Calculated properties

NiCoGe$_{2}$Si$_{2}$ (No. 166)
functional: DFT (r2SCAN)
unit cell volume (hexagonal axes, 18 atoms): 247.3 Å³